DFT results

- hexagonal CsThAu₄ (P6/mmm): PBEsol 300 K resistivity of 8-nm-wide square nanowires calculated with spin-orbit interaction 23.5 μΩ-cm